{"compound": "DyPdIn", "space_group": "No. 189", "system": "(10-10) facet, terminated by In over Pd", "method": "r2SCAN", "work function [eV]": 4.23}